Computed values

Compound; Space group; System; Functional; Remark; Result
F₈Sc₂Zn; C2/m, monoclinic; -; DFT (r2SCAN); -; "mean Bader charge (Zn) 1.56 e; mean Bader charge (Sc) 2.27 e; mean Bader charge (F) -0.76 e"
PmAlSi; I41md; -; DFT (r2SCAN); -; formation energy -0.74 eV/atom
SbScZr₂; Cmcm, orthorhombic; -; DFT (r2SCAN); -; bulk modulus 86 GPa
Sn₃Zr; Cmcm, orthorhombic; -; DFT (r2SCAN); -; "unscreened plasma energy of free electrons 3.61 eV; least unscreened plasma energy over polarisations 2.30 eV; lowest plasmon 14.85 eV; plasmonic quality −ε1/ε2 at 633 nm 0.01; sunlight absorbed by an opaque piece 36 %; daylight through a 10 nm film 14 %"
B₂Ir₅Sc₂V; P4/mbm, tetragonal; -; DFT (r2SCAN); -; net magnetic moment 0.00 μB/atom
GeSnSr₂; P2₁/m, monoclinic; -; DFT (r2SCAN); -; "states at the Fermi level per eV per atom of its element (Sr 4d) 0.36; states at the Fermi level per eV per atom of its element (Sn 5s) 0.030; states at the Fermi level per eV per atom of its element (Sn 5p) 0.20; states at the Fermi level per eV per atom of its element (Ge 4s) 0.032; states at the Fermi level per eV per atom of its element (Ge 4p) 0.21"
Co₄Ge₇Sc₄; I4/mmm, tetragonal; -; DFT (r2SCAN); -; theoretical band gap 0.00 eV
GeINaO₆; P312, trigonal; (0001) in-plane biaxial strain of -3%; DFT (r2SCAN); -; lowest optical phonon at the zone centre (negative if imaginary) 166.4 cm⁻¹
chalcopyrite copper thiogallate; -; -; PET-OMat-S (machine-learned potential); -; formation energy -0.58 eV/atom
In₄Pd; I4/mmm, tetragonal; -; DFT (r2SCAN); -; "plasma frequency 7.16 eV; rms Fermi velocity 10.5 ×10⁵ m/s; resistivity times mean free path 10.5 ×10⁻¹⁶ Ω m²; lowest plasma frequency 7.09 eV; highest plasma frequency 7.20 eV; resistivity times mean free path along best axis 10.5 ×10⁻¹⁶ Ω m²"
Bi₂MoTe₂; Pmm2, orthorhombic; (0 1 0) surface; r²SCAN+rVV10; -; surface energy 0.22 J/m2
GeSi5N8; I-4; neutral Si vacancy (site 1 of 2), 28-atom cell; DFT (r2SCAN); doubtful: the cell isn't fully relaxed; "net spin moment of the cell 4 μB; largest spin moment on one atom 0.547 μB"
Na₃Pu₃S₈Sn; R3̄m, rhombohedral; -; DFT (r2SCAN); -; states at the Fermi level 0.28 per eV per atom
CuC₄N₁₀H₁₀Cl₂; P1̄, triclinic; -; hybrid DFT (HSE06); -; theoretical band gap 3.33 eV
Cmcm NbB(001) on Cmcm La3TaO7(001), fit 2; -; -; r²SCAN+rVV10; -; "shortest distance across 2.02 Å; interface dipole 0.185 eV"
Al₃Fe₂Mn; Cmmm, orthorhombic; -; hybrid DFT (HSE06); -; formation energy -0.21 eV/atom
BBrCl₄La₄; C2/m, monoclinic; -; PET-MAD-S 1.6 (machine-learned potential); -; bulk modulus 23 GPa
AuIrS2; R-3m; -; DFT (r2SCAN); -; "hole mass (in the ab plane) 0.96 m_e; hole mass (along c) 0.47 m_e"
F₆Hg₃Re; C2/m, monoclinic; -; r²SCAN+rVV10; -; "mean Bader basin volume (Hg) 22.6 Å³; mean Bader basin volume (Re) 10.1 Å³; mean Bader basin volume (F) 14.2 Å³"
NiPdS₄; C2/c, monoclinic; -; r²SCAN+rVV10; -; states at the Fermi level 0.066 per eV per atom
CuAlTe₂(001) grown on InAs(100), coincidence cell 2; -; -; r²SCAN+rVV10; -; shortest distance across 2.36 Å
tungsten dinitride (WN₂); P6₄22, hexagonal; -; DFT (r2SCAN); -; "strongest infrared line 708 cm-1; strongest infrared line's intensity 13887 km/mol; total infrared intensity 22531 km/mol; highest polar longitudinal frequency 1079 cm-1"
LaScGe2O7; C2; -; DFT (r2SCAN); -; "largest Pockels coefficient 1.81 pm/V; largest n3r 11.6 pm/V; largest n3r over the permittivity along the field 1.10 pm/V"
CoCu₃F₈; P1, triclinic; -; r²SCAN+U; -; "energy above hull 84 meV/atom; density 4.19 g/cm³"
Ir₄La₉O₂₄Rb; I4/m, tetragonal; -; DFT (r2SCAN); -; "mean phonon frequency (Rb) 81 cm-1; mean phonon frequency (La) 125 cm-1; mean phonon frequency (Ir) 189 cm-1; mean phonon frequency (O) 387 cm-1"
AlSi₂Zr₂; Immm, orthorhombic; (1 0 0) surface, 7.7-Å-thick slab; DFT-PBEsol; -; work function 4.23 eV
As₂La₄Si; I4̄2d, tetragonal; (1 0 1) surface, outermost layer a half layer of As, subsurface LaAs; r²SCAN+rVV10; -; work function 3.13 eV
AlIrMnTa; F4̄3m, cubic; uniaxial strain ε = -0.75% along [111]; MACE-MPA-0 (machine-learned potential); -; lowest optical phonon at the zone centre (negative if imaginary) 153.0 cm⁻¹
AgGaHg₂S₄; I4̄2m, tetragonal; La replacing Hg, Δμ at the growth limit of lowest defect ΔHf; r²SCAN with HSE06 band edges; -; formation energy with Fermi level in mid gap 0.75 eV
C₆H₈AgN₃O₂; P2₁, monoclinic; -; r²SCAN+rVV10; -; "energy above hull 181 meV/atom; cohesive energy 4.68 eV/atom; density 2.38 g/cm³"
Pd(110) grown on HfGeTe₄(010); -; -; r²SCAN+rVV10; this method failed a lab check: work of separation; work of separation 1.84 J/m²
AgPdPt₄; P4/mmm, tetragonal; -; r²SCAN+SOC; -; orbital moments (spins along a, Pd) -0.010 μB